thorium rhodium arsenide (ThRh₆As₄) (P-6m2) / PBEsol / magnetization M 0.0 Bohr magnetons per atom